Task: estimate the r²SCAN+U+rVV10 result for orthorhombic Br6MoRb2Tl [Pmmn, #59].
Answer: mean Bader effective charge Q_B of Rb 0.88 e, mean Bader effective charge Q_B of Tl 0.71 e, mean Bader effective charge Q_B of Mo 1.53 e and mean Bader effective charge Q_B of Br -0.67 e

Q: What does DFT-r2SCAN give for CaPd4GaSn2 [R-3m]?
A: The mean Bader effective charge Q_B of Ca is 1.42 e, the mean Bader effective charge Q_B of Pd is -0.69 e, the mean Bader effective charge Q_B of Ga is 0.64 e and the mean Bader effective charge Q_B of Sn is 0.36 e.

Task: estimate the DFT-r2SCAN result for tetragonal AcInLi2S4 [I-42m, #121].
Answer: mean Bader effective charge Q_B of Li 0.89 e, mean Bader effective charge Q_B of In 1.34 e, mean Bader effective charge Q_B of Ac 2.13 e and mean Bader effective charge Q_B of S -1.31 e

Task: estimate the r²SCAN+rVV10 result for triclinic S11Ta2Tl4 [P-1, #2].
Answer: mean Bader effective charge Q_B of Tl 0.67 e, mean Bader effective charge Q_B of Ta 2.10 e and mean Bader effective charge Q_B of S -0.62 e

Q: What does r²SCAN+rVV10 give for orthorhombic BiCdK2SbSr [Pmc21, #26]?
A: The mean Bader effective charge Q_B of K is 0.72 e, the mean Bader effective charge Q_B of Sr is 1.39 e, the mean Bader effective charge Q_B of Cd is 0.10 e, the mean Bader effective charge Q_B of Bi is -1.50 e and the mean Bader effective charge Q_B of Sb is -1.43 e.